Simulation summary

## β-SnAg8Se6
PBE0 results
remark: it relaxed far from the starting structure
unit cell volume: 708.6 Å³
number of atoms in the cell: 30

## Pd11Ag24Te (space group Cm)
r²SCAN results
unit cell volume: 1202 Å³
number of formula units Z: 2

## Mo2VN3 (space group P-6m2)
r²SCAN results
unit cell volume (12 atoms): 114.2 Å³
volume per atom: 9.520 Å³

## stibnite antimony trisulfide (space group Pnma)
HSEsol results
volume of the conventional unit cell: 484.0 Å³
number of formula units Z: 4